dolomite-type BaTi(BO3)2 (R-3), (10-14) surface by r²SCAN => surface ionization potential 6.17 eV
NiAl–GaAs(001) interface by r²SCAN with HSE06 band edges (remark: this method failed a lab check: a barrier's change between two contacts on one III–V crystal; this method failed a lab check: a barrier's change between two nitrides or other such compounds on Si or Ge) => electron barrier height 0.79 eV, hole barrier height 0.44 eV [lab value: NiAl on GaAs: Schottky barrier for electrons 0.73 eV (n-type)]
Sr8AgIn2 (C2/m, #12) by r²SCAN => Ag-site Vzz -2.23 ×10²¹ V/m², asymmetry parameter η of the Ag EFG tensor 0.93, In-site Vzz -8.31 ×10²¹ V/m², asymmetry parameter η of the In EFG tensor 0.53, absolute value of eQV_zz/h at the indium nucleus 155 MHz, highest-frequency In NQR line 25.3 MHz
spodumene (LiAlSi2O6), Al_Li center by r²SCAN with HSE06 band edges => emission FWHM at 300 K for hole capture in charge state +1 0.87 eV
strontium hexagallate (P63mc, #186) by r²SCAN => calculated bandgap 2.89 eV
CaMg2Au (Cmcm, #63) by r²SCAN => reflectivity for light of wavelength 450 nm 70 %, reflectivity for light of wavelength 550 nm 64 %, reflectivity for light of wavelength 633 nm 67 %, reflectivity for light of wavelength 650 nm 68 %
Rb2Pt(H2O2)(CN)4 (C2/c, #15) by r²SCAN => modulus of elasticity in shear 7.4 GPa, elastic modulus 19.2 GPa, negative ratio of transverse to axial strain 0.30, crystallographic density Dx 3.34 g/cm^3, modulus of hydrostatic compression 12.4 GPa, A^U 1.4
WPt9In2 (P4/mmm) by r²SCAN (remark: metallic, and in good metals electrons carry most of the heat) => Pugh ratio (K/G) 2.84, longitudinal sound velocity 4.28 km s⁻¹, shear wave velocity 2.09 km s⁻¹, average acoustic velocity 2.35 km s⁻¹, TD 278 K, glass limit of κ_lat 0.75 W/m-K
CaVMnP2 (I-4m2) by r²SCAN => colour parameter L* 70, CIELAB red-green coordinate a* -3, colour coordinate b* 0.00, C* value in CIELAB color space 3
MgZr3 (P4/mmm, #123) by r²SCAN => colour parameter L* 81, CIELAB red-green coordinate a* 2, colour coordinate b* 0.00, C* value in CIELAB color space 2
Na2LiScCl6 (R3) by HSE => calculated bandgap 5.62 eV
ZrRh7 (Fm-3m, #225) by r²SCAN => reflectivity for light of wavelength 450 nm 65 %, reflectivity for light of wavelength 550 nm 73 %, reflectivity for light of wavelength 633 nm 77 %, reflectivity for light of wavelength 650 nm 78 %
C12H10Cu2N4O8 (P21/c, #14) by r²SCAN+rVV10 => monolayer thickness between outermost atomic centers 8.82 angstrom, interlayer spacing in the crystal 7.88 angstrom, shortest interatomic distance between layers 2.25 angstrom
Ti5Rh6Zn (Immm, #71) by r²SCAN => ρλ along the worst axis 26.6 ×10⁻¹⁶ Ω m²
CaAg2S2 (P-3m1, #164), positive charge carriers (holes) by HSE06 + spin-orbit coupling => thermopower S with 1e+18 carriers/cm³ at 600 K 699 μV K⁻¹, thermopower S with 1e+19 carriers/cm³ at 600 K 501 μV K⁻¹, thermopower S with 1e+20 carriers/cm³ at 600 K 306 μV K⁻¹, thermopower S with 1e+21 carriers/cm³ at 600 K 132 μV K⁻¹
TaPtCu (P-6m2) by r²SCAN => number of 5d electrons per tantalum atom in filled states 4.1, occupied Ta 5d band center relative to the Fermi level -2.63 eV, number of 5d electrons per platinum atom in filled states 8.9, occupied Pt 5d band center relative to the Fermi level -4.02 eV, number of 3d electrons per copper atom in filled states 9.7, occupied Cu 3d band center relative to the Fermi level -3.03 eV